formula  symmetry  system  functional  remark  result
PdNbTi2  Fm-3m  -  AM05  -  volume 15.6 Å³ per atom
Mn2Rh3Pt4  C2/m  -  r2SCAN meta-GGA  -  plasma frequency 2.78 eV; √⟨v_F²⟩ 2.07 ×10⁵ m/s; ρ_0λ product 14.9 ×10⁻¹⁶ Ω m²; smallest intraband plasma frequency 2.39 eV; maximum Drude plasma frequency 3.09 eV; resistivity scaling figure of merit ρλ for the best axis 12.9 ×10⁻¹⁶ Ω m²
CdTl2GeO4  Pmn21  -  r2SCAN+rVV10  -  ΔE_f -1.33 eV per atom
Al4AuCo3  P4/mmm  -  r2SCAN meta-GGA  -  avg. Bader charge (Co) -1.72 e; avg. Bader charge (Au) -2.52 e; avg. Bader charge (Al) 1.92 e
CuFe  P4/mmm  -  MACE-MPA-0 (machine-learned potential)  -  K_0 149 GPa
AuBaF  Cmcm  -  r2SCAN+rVV10  -  α_s (opaque sample) 71 %; spectral width of the hyperbolic regime 0.00 eV; average interband dielectric loss factor ε″ over the 800–2500 nm band 0.43
CrNaFr2Cl6  Fm-3m  -  r2SCAN+U+rVV10  -  maximum spin moment within an atomic sphere 2.75 μB
cubic HfW2(100) on body-centered cubic Li(100)  -  -  r2SCAN+rVV10  -  work of separation (WoS) 2.44 J/m2; shortest interfacial contact distance 2.62 Å; CPD 1.08 eV
anatase (TiO2)  -  +1.5% shear strain between [100] and [001]  r2SCAN meta-GGA  -  average nearest-neighbor distance ⟨d_NN⟩ 1.932 Å; min. Ti–1NN distance 1.931 Å; d_max from Ti to its first coordination shell 1.987 Å
MgFr2F4  I4/mmm  -  r2SCAN meta-GGA  -  ΔE_f -3.27 eV per atom
ThNBr  P4/nmm  N_i, in the growth that favours it most  r2SCAN+rVV10 with HSE06 band edges  further charges may be stable  defect formation energy ΔH_D,q (q = +2, E_F = E_V) 1.84 eV; defect formation energy ΔH_D,q (q = +1, E_F = E_V) 2.79 eV; defect formation energy ΔH_D,q (q = 0, E_F = E_V) 4.20 eV
CuO  P42/mmc  Cr substituting for Cu, 1 in 16  BEEF-vdW  -  DOS within ~0.4 eV of E_F 0.541 states/eV per atom; spin polarization P close to the Fermi level 2.55 %; total magnetic moment per cell 2.918 μB; highest spin magnetic moment among all atomic sites 3.096 μB
La2RhAgIn  P21/m  -  r2SCAN meta-GGA  -  real part of the relative permittivity at 633 nm 1.0; Im(ε) at 633 nm 17
C14H24Cl2N4O10  P-1  -  r2SCAN+rVV10  -  elastic tensor component C44 3.9 GPa; elastic tensor component C55 4.3 GPa; elastic tensor component C66 5.7 GPa; elastic tensor component C14 -0.5 GPa; elastic tensor component C15 1.0 GPa; elastic tensor component C16 -0.2 GPa
Bi2Si3O9  P63/m  electrons  HSE06 + spin-orbit coupling  -  Seebeck coefficient S at T = 600 K and doping concentration 1e+18 cm⁻³ -646 uV/K; Seebeck coefficient S at T = 600 K and doping concentration 1e+19 cm⁻³ -448 uV/K; Seebeck coefficient S at T = 600 K and doping concentration 1e+20 cm⁻³ -255 uV/K; Seebeck coefficient S at T = 600 K and doping concentration 1e+21 cm⁻³ -94 uV/K
ScSrLiF6  P-31c  -  r2SCAN meta-GGA  -  zz component of the F electric-field-gradient tensor in its principal axis system 2.08 ×10²¹ V/m²; electric field gradient asymmetry η at the fluorine nucleus 0.77